- InAsO4·H2O (space group P-1, no. 2), at 300 K: DFT (r2SCAN) upper cut-off frequency enclosing 50% of the integrated spectral thermal conductivity κ(ω) 53 cm^-1
- Ca5N2S2 (space group C2/m, no. 12), at 300 K: DFT (r2SCAN) upper cut-off frequency enclosing 50% of the integrated spectral thermal conductivity κ(ω) 65 cm^-1, upper cut-off frequency enclosing 90% of the integrated spectral thermal conductivity κ(ω) 213 cm^-1
- Mg2GeO4 (space group Pnma), at 600 K: DFT (r2SCAN) upper cut-off frequency enclosing 50% of the integrated spectral thermal conductivity κ(ω) 88 cm^-1, upper cut-off frequency enclosing 90% of the integrated spectral thermal conductivity κ(ω) 204 cm^-1
- CrBr3 (space group R-3, no. 148), at 600 K: r2SCAN+U+rVV10 upper cut-off frequency enclosing 50% of the integrated spectral thermal conductivity κ(ω) 44 cm^-1, upper cut-off frequency enclosing 90% of the integrated spectral thermal conductivity κ(ω) 113 cm^-1
- VLaO4 (space group I4_1/a, no. 88), at 300 K: DFT (r2SCAN) upper cut-off frequency enclosing 50% of the integrated spectral thermal conductivity κ(ω) 67 cm^-1, upper cut-off frequency enclosing 90% of the integrated spectral thermal conductivity κ(ω) 227 cm^-1
- SnZnSbAs (space group Cc, no. 9), at 600 K: r2SCAN+rVV10 upper cut-off frequency enclosing 50% of the integrated spectral thermal conductivity κ(ω) 32 cm^-1, upper cut-off frequency enclosing 90% of the integrated spectral thermal conductivity κ(ω) 86 cm^-1
- HfY2O5 (space group Pnma, no. 62), at 600 K: DFT (r2SCAN) upper cut-off frequency enclosing 50% of the integrated spectral thermal conductivity κ(ω) 55 cm^-1, upper cut-off frequency enclosing 90% of the integrated spectral thermal conductivity κ(ω) 177 cm^-1
- AlLa3S6 (space group Cmc2_1, no. 36), at 300 K: r2SCAN+rVV10 upper cut-off frequency enclosing 50% of the integrated spectral thermal conductivity κ(ω) 38 cm^-1, upper cut-off frequency enclosing 90% of the integrated spectral thermal conductivity κ(ω) 87 cm^-1
- CrPS4 (space group C2/m), at 600 K: r2SCAN+rVV10 upper cut-off frequency enclosing 50% of the integrated spectral thermal conductivity κ(ω) 54 cm^-1, upper cut-off frequency enclosing 90% of the integrated spectral thermal conductivity κ(ω) 151 cm^-1
- α-FeSO4 (space group Cmcm), at 600 K: r2SCAN+U upper cut-off frequency enclosing 50% of the integrated spectral thermal conductivity κ(ω) 84 cm^-1, upper cut-off frequency enclosing 90% of the integrated spectral thermal conductivity κ(ω) 211 cm^-1
- Sn2CdBeP4 (space group I-4, no. 82), at 300 K: DFT (r2SCAN) upper cut-off frequency enclosing 50% of the integrated spectral thermal conductivity κ(ω) 40 cm^-1, upper cut-off frequency enclosing 90% of the integrated spectral thermal conductivity κ(ω) 87 cm^-1
- VCrMn2Se6 (space group R3, no. 146), at 600 K: DFT (r2SCAN) upper cut-off frequency enclosing 50% of the integrated spectral thermal conductivity κ(ω) 53 cm^-1, upper cut-off frequency enclosing 90% of the integrated spectral thermal conductivity κ(ω) 113 cm^-1
- V3GaNiSe8 (space group R3m, no. 160), at 300 K: DFT (r2SCAN) upper cut-off frequency enclosing 50% of the integrated spectral thermal conductivity κ(ω) 35 cm^-1, upper cut-off frequency enclosing 90% of the integrated spectral thermal conductivity κ(ω) 71 cm^-1
- TiFeSbO6 (space group P4_2nm, no. 102), at 600 K: r2SCAN+U upper cut-off frequency enclosing 50% of the integrated spectral thermal conductivity κ(ω) 87 cm^-1, upper cut-off frequency enclosing 90% of the integrated spectral thermal conductivity κ(ω) 254 cm^-1
- AlGaCu2S4 (space group I-4, no. 82), at 600 K: DFT (r2SCAN) upper cut-off frequency enclosing 50% of the integrated spectral thermal conductivity κ(ω) 35 cm^-1, upper cut-off frequency enclosing 90% of the integrated spectral thermal conductivity κ(ω) 63 cm^-1
- Na2MnCr2Se6 (space group C2/m), at 600 K: DFT (r2SCAN) upper cut-off frequency enclosing 50% of the integrated spectral thermal conductivity κ(ω) 63 cm^-1, upper cut-off frequency enclosing 90% of the integrated spectral thermal conductivity κ(ω) 139 cm^-1
- MoO5P (space group P4/n, no. 85), at 600 K: r2SCAN+U+rVV10 upper cut-off frequency enclosing 50% of the integrated spectral thermal conductivity κ(ω) 77 cm^-1, upper cut-off frequency enclosing 90% of the integrated spectral thermal conductivity κ(ω) 349 cm^-1
- Pd3Ca2O8 (space group R-3m, no. 166), at 600 K: DFT (r2SCAN) upper cut-off frequency enclosing 50% of the integrated spectral thermal conductivity κ(ω) 84 cm^-1, upper cut-off frequency enclosing 90% of the integrated spectral thermal conductivity κ(ω) 213 cm^-1
- perovskite ZnGeO3 (space group Pnma, no. 62), at 300 K: DFT (r2SCAN) upper cut-off frequency enclosing 50% of the integrated spectral thermal conductivity κ(ω) 76 cm^-1, upper cut-off frequency enclosing 90% of the integrated spectral thermal conductivity κ(ω) 270 cm^-1
- Al2S3 (space group Cc, no. 9), at 300 K: DFT (r2SCAN) upper cut-off frequency enclosing 50% of the integrated spectral thermal conductivity κ(ω) 64 cm^-1, upper cut-off frequency enclosing 90% of the integrated spectral thermal conductivity κ(ω) 152 cm^-1
- InSeS (space group P21/c), at 600 K: r2SCAN+rVV10 upper cut-off frequency enclosing 50% of the integrated spectral thermal conductivity κ(ω) 31 cm^-1, upper cut-off frequency enclosing 90% of the integrated spectral thermal conductivity κ(ω) 84 cm^-1
- ZB InP, at 600 K: r2SCAN+rVV10 upper cut-off frequency enclosing 50% of the integrated spectral thermal conductivity κ(ω) 49 cm^-1, upper cut-off frequency enclosing 90% of the integrated spectral thermal conductivity κ(ω) 93 cm^-1
- GaMnSe3 (space group Pnma, no. 62), at 300 K: DFT (r2SCAN) upper cut-off frequency enclosing 50% of the integrated spectral thermal conductivity κ(ω) 34 cm^-1, upper cut-off frequency enclosing 90% of the integrated spectral thermal conductivity κ(ω) 91 cm^-1
- Ca4LuO10B3 (space group Cm, no. 8), at 300 K: DFT (r2SCAN) upper cut-off frequency enclosing 50% of the integrated spectral thermal conductivity κ(ω) 67 cm^-1, upper cut-off frequency enclosing 90% of the integrated spectral thermal conductivity κ(ω) 265 cm^-1